DFT results

formula  space group  functional  result
Fe2TiGe  P4/mmm  r2SCAN  energy above hull 127 meV/atom; cohesive energy 4.73 eV/atom; states at Fermi level 0.47 per eV per atom; unenhanced Sommerfeld coefficient 4.48 mJ/(mol K²); density 7.13 g/cm³
CaYbPBr  R3m  r²SCAN+rVV10  energy above hull 16 meV/atom; cohesive energy 4.16 eV/atom; states at Fermi level 0.44 per eV per atom; unenhanced Sommerfeld coefficient 4.16 mJ/(mol K²); density 5.26 g/cm³; formation energy with spin-orbit coupling -1.777 eV/atom
Ti2Rh3Al  P-3m1  r2SCAN  energy above hull 33 meV/atom; cohesive energy 5.84 eV/atom; states at Fermi level 0.79 per eV per atom; unenhanced Sommerfeld coefficient 11.16 mJ/(mol K²); density 8.37 g/cm³
LaCoRuP2  I-4m2  r2SCAN  energy above hull 20 meV/atom; cohesive energy 5.41 eV/atom; states at Fermi level 0.37 per eV per atom; unenhanced Sommerfeld coefficient 4.40 mJ/(mol K²); density 7.08 g/cm³